- Cu₅RuO₄ [#2]: r2SCAN (remark: the magnetic order is undecided) net spin moment 0.00 Bohr magnetons per atom
- WIrO₆ [#225], substitutional niobium impurity at the tungsten site, 1 of 4 replaced: HSE06 substitutional energy -1.02 eV
- Sc₂IrCu [#225], under biaxial strain of +1.6% in the (110) plane: HSE06 lowest zone-center optical phonon frequency (negative if imaginary) 94.80 1/cm
- ScTiSbO₆ [#102]: r²SCAN+rVV10 V/N 11.3 A^3/atom
- c-BN(110)–Ta interface: r²SCAN with HSE06 band edges (remark: this method failed its lab check) n-SBH 3.14 eV, p-SBH 2.65 eV
- rubidium disulfide [#189]: r²SCAN+rVV10 and r²SCAN ν of the strongest IR band 151 1/cm, intensity of the strongest infrared line 133 km/mol, sum of infrared (IR) band intensities 308 km/mol, wavenumber of the highest-lying longitudinal polar phonon 192 1/cm
- microcline (KAlSi₃O₈), n-type conduction: HSE06 + SOC thermopower S with 1e+18 carriers/cm³ at 600 K -495 μV K⁻¹, thermopower S with 1e+19 carriers/cm³ at 600 K -299 μV K⁻¹, thermopower S with 1e+20 carriers/cm³ at 600 K -124 μV K⁻¹
- Ca₃MgAu₄ [#123]: r2SCAN absorption cross section per particle volume (C_abs/V) for a small sphere immersed in water, 400 to 700 nm 34 μm²/μm³, absorption cross section per particle volume (C_abs/V) for a small sphere immersed in water, 700 to 1350 nm 4.8 μm²/μm³
- AgAu₆Sb [#69]: r2SCAN unscreened free-carrier plasma energy ħω_p 6.03 eV, lowest principal unscreened plasma frequency 5.46 eV, localized surface plasmon resonance quality factor −ε1/ε2 at 633 nm 0.79, solar absorptance of an opaque sample 28 %, VLT (10 nm film) 26 %, spectral width of the indefinite-permittivity range 0.00 eV
- ScGaNb₂O₈ [#3], (1+1) SL: LDA (remark: doubtful) orientationally averaged effective hole mass (harmonic average) 2.173 m₀
- Mg₆Pd₂Sn [#71]: r2SCAN R(450 nm) 68 %, R(550 nm) 73 %, R(633 nm) 74 %, R(650 nm) 74 %
- K₂Li₂SeTe [#99]: PBEsol CBM effective mass 0.26 m₀